DFT results

| Formula | Symmetry | System | Method | Remark | Result |
|---|---|---|---|---|---|
| Ca3YS4 | Cmmm | - | r2SCAN meta-GGA | - | ε1 at 633 nm 1.7; imaginary part of the dielectric constant at a wavelength of 633 nm 0.50 |
| cesium silver telluride CsAg₅Te₄ | P2/c | - | r2SCAN meta-GGA | - | calculated density 6.66 g/cm³; formation energy ΔEcp relative to the most competing phases 58 meV per atom; cohesion energy 2.68 eV atom⁻¹; DOS at EF 0.49 per eV per atom |
| CrTeSe₄ | P2/m | - | r²SCAN+rVV10 | - | maximum phonon frequency 278 cm-1; mean vibrational frequency 149 cm-1; TD derived from the average phonon frequency 285 K; largest gap in the phonon spectrum 0 cm-1; vibrational energy at 0 K 27.7 meV per atom; specific heat capacity at constant volume cV (T = 298 K) 0.288 J g⁻¹ K⁻¹ |
| potassium lithium iron chloride KLiFeCl₄ | P2₁ | - | r²SCAN+U+rVV10 | - | ΔHf -1.72 eV atom⁻¹ |
| Ti-Nb-Cr compound TiNbCr | Imma | - | r2SCAN meta-GGA | - | nearest-neighbour Cr–Cr distance 2.54 Å; shortest Nb–Cr bond length 2.59 Å; shortest Ti–Cr bond length 2.98 Å |
| In₂AgSbTe₂ | Cmc2₁ | Sb vacancy | DD-RSH-CAM | - | charge-state transition level (0/−1) referenced to the VBM 0.07 eV; charge-state transition level (0/−1) under the CBM 0.48 eV |
| HfTi4Mn2 | R-3m | - | r2SCAN meta-GGA | - | largest atomic magnetic moment 1.69 μ_B; magnetization 0.00 T; absolute spin polarisation at the Fermi level 0.00 %; energy gain of the FM state over the most stable alternative spin configuration -8 meV per magnetic atom |
| Bi₂Al₄O₉ (010) on a ZnO (112̄0) substrate | - | - | r²SCAN+rVV10 | - | separation work 0.666 J m⁻²; shortest nearest-neighbor distance across the interface 2.00 Å; interfacial dipole shift -0.720 eV |
| La-Rh-Sn compound La₄RhSn | C2/c | - | r2SCAN meta-GGA | - | CIELAB lightness L* 78; CIE a* 1; yellowness (b*) 4; C*ab 4 |
| barium calcium niobium oxide BaCaNb₄O₁₂ | P4/mmm | - | r2SCAN meta-GGA | - | abs(CQ) for Ca 0.387 MHz; highest nuclear quadrupole resonance frequency of calcium 0.083 MHz; Vzz at the Nb nucleus 1.22 ×10²¹ V/m²; Nb-site field-gradient asymmetry parameter 0.52; abs(CQ) for Nb 9.47 MHz; highest nuclear quadrupole resonance frequency of niobium 1.54 MHz |
| Ca-Au-Al compound CaAu₈Al₄ | C2/m | Si on the Al site, 1 of 8 replaced | DFT (PBEsol) | - | substitution energy E_sub 1.01 eV |
| Ca₈AsP₃I₄ | R3̄m | C on the P site | r²SCAN+rVV10 with HSE06 band edges | - | photoluminescence linewidth at 300 K for recombination of a valence-band hole with the defect in charge state -1 0.40 eV |
| cesium cadmium neptunium sulfide Cs₂CdNp₃S₈ | Cm | - | HSE06 hybrid DFT | - | theoretical minimum direct band gap 2.33 eV |
| nickel cobalt oxide NiCo₅O₁₂ | P1̄ | temp. 300 K | r²SCAN+U+rVV10 | - | wavenumber below which modes carry 50% of the heat in a polycrystal with 100 nm grains 191 cm-1; wavenumber below which modes carry 90% of the heat in a polycrystal with 100 nm grains 353 cm-1 |
| manganese scandium tantalum oxide Mn₂ScTaO₆ | P2₁/c | - | r²SCAN+U | - | energy separation to the next valence band of the same spin 0.03 eV |
| Y-Au-Ga compound Y₃Au₂Ga | P4/mmm | under uniaxial strain of +1.5% in the [100] direction, other dimensions fixed | DFT (PBEsol) | - | lowest zone-centre optic mode frequency (negative when imaginary) 45.48 cm-1 |
| Zr₂Se₃Te | P6̄m2 | - | r²SCAN+rVV10 | without LO-TO splitting | ω_max(Γ) 256 cm-1 |
| potassium silver bismuth chloride KAg₂BiCl₆ | R3̄ | - | PBEsol+D3(BJ) | - | V/N 27.8 Å³ per atom |
| hafnium nitride Hf₄N₃ | I4/mmm | - | DFT (PBEsol) | - | room-temperature resistivity 33.3 micro-ohm cm |
| Ho6WO12 | R-3 | - | r2SCAN meta-GGA | - | B0 164 GPa |
| V2Mo2Ge3Si5 | Amm2 | W substituting for V (next to 3 Ge and 7 Si), 1 in 6 | MS-PBEl | doubtful: it includes the strain energy of another functional's geometry | substitution energy E_sub 0.27 eV |
| cesium rubidium bismuth antimonide Cs₂Rb₄BiSb | P6̄m2 | - | HSE06 hybrid DFT | - | theoretical bandgap 0.37 eV |
| Li-In compound Li₇In₂ | P3̄m1 | - | r2SCAN meta-GGA | - | ε1 at 633 nm -10; imaginary part of the dielectric constant at a wavelength of 633 nm 4.1 |
| lithium cadmium indium selenide LiCdInSe₃ | Cm | - | r²SCAN+D4 | doubtful: it includes the strain energy of another functional's geometry | ΔHf -0.93 eV atom⁻¹ |